## SrCrO₄ (strontium chromate) (#88)
r2SCAN results
max. polar LO freq.: 993 cm^-1

## GdMo₂SbO₉ (#15)
HSE06 results
calculated electronic band gap: 4.23 eV

## Y₃PtAl₃Si₂ (#189)
r2SCAN results
ρλ figure of merit along the worst transport axis: 25.8 ×10⁻¹⁶ Ω m²

## YLu (P-3m1), 2 + 2 superlattice
r2SCAN results
ΔEf: 0.01 eV per atom

## Rb5KH6 (C2/m)
r2SCAN+rVV10 results
hull distance: 3 meV atom⁻¹
cohesive energy Ec: 1.87 eV per atom
mass density: 2.56 g/cm3

## Ag₇PS₆ (#198)
r2SCAN results
vibrational frequency with the highest IR intensity: 505 cm^-1
highest infrared intensity among the vibrational modes: 1131 km/mol
IR intensity summed over all modes: 2806 km/mol
max. polar LO freq.: 527 cm^-1

## Zr₂NiZn₃ (#194)
r2SCAN results
imaginary part of the dielectric constant due to interband transitions at 3 eV: 11
imaginary part of the dielectric constant due to interband transitions at 5 eV: 6.7

## film of SrPd₂(110) on CaP(101̄0)
r2SCAN+rVV10 with HSE06 band edges results
remark: this method failed a lab check: a barrier's change between two metals on one substrate
barrier height ΦBn: 0.69 eV
barrier height ΦBp: 0.34 eV